Simulation summary

Formula, Symmetry, System, Theory, Remark, Result
NbPtAuZn, "P4mm, No. 99", -, r2SCAN meta-GGA, -, formation energy per atom -0.4 eV per atom
RbSeO2F, "P21/m, No. 11", -, DFT (PBEsol), doubtful, electron effective mass m* 1.07 m0
FeCoPd6, "P4/mmm, No. 123", -, PBEsol+DMFT, -, long-time d-shell moment in the paramagnet (maximum over sites) 3.003 μ_B; maximum equal-time d-shell moment 3.114 μ_B
Ti3Cu, P4/mmm, -, r2SCAN meta-GGA, -, CIELAB lightness L* 79; a* (CIELAB colour) 8; yellowness (b*) 2; CIELAB chroma C* 8
Sc2Co3Ga4, Fmmm, -, r2SCAN meta-GGA, -, modulus of elasticity in shear 46.2 GPa; elastic modulus 122 GPa; ν 0.32; density 6.74 g/cm3; modulus of hydrostatic compression 115 GPa; universal anisotropic index 3.8
Ge3SiO8, "P3221, No. 154", "Cl_O, 6c site (0.19, 0.55, 0.92)", r2SCAN with HSE06 band edges, further charges may be stable, ZPL energy for hole capture by the -1 charge state 4.24 eV; lattice relaxation energy for hole capture by the -1 charge state 1.76 eV; mean phonon energy ħω for hole capture at q = -1 51 meV; classical NMP hole-capture barrier (initial charge state -1) 0.88 eV; luminescence band maximum for radiative capture of a hole by the defect with charge -1 2.48 eV; FWHM at 300 K of the luminescence from hole capture by a centre of charge -1 0.81 eV
SrAu(SeO3)2, "C2/c, No. 15", -, r2SCAN meta-GGA, -, energy above hull (E_hull) 89 meV atom⁻¹; cohesive energy (E_coh) 3.97 eV per atom; density 5.39 g/cm3; formation energy per atom including spin-orbit coupling -1.234 eV per atom
Ag2CoCl4, "I-42m, No. 121", -, HSE06 hybrid DFT, -, maximum absolute local magnetic moment on Co (atomic-sphere integration) 2.62 μ_B
Hf3C2N, "Immm, No. 71", -, PBEsol + SOC, -, energy below which phonons contribute half of the electrical resistivity at 77 K 18 meV
Lu2Hf2O7 (lutetium hafnate), "C2/m, No. 12", C_i, "r2SCAN, against HSE06's band edges", -, "position of the defect's donor level below E_CBM 2.61 eV; acceptor level position above Ev 3.91 eV; deepest defect energy level (above the VBM or below the CBM, whichever is closer) 2.61 eV"
Mg(IO3)2, P21, -, r2SCAN meta-GGA, signs depend on the cell's orientation, SHG coefficient d22 -7.16 pm/V; SHG coefficient d23 -7.14 pm/V; SHG coefficient d16 -6.61 pm/V; SHG coefficient d14 -0.01 pm/V
NbSe2ICl, "P-1, No. 2", "S_Cl, 1 of 6 replaced", SCAN+rVV10, -, net magnetic moment of the simulation cell (spin only) 1 μ_B; highest spin moment of any atom 0.539 μ_B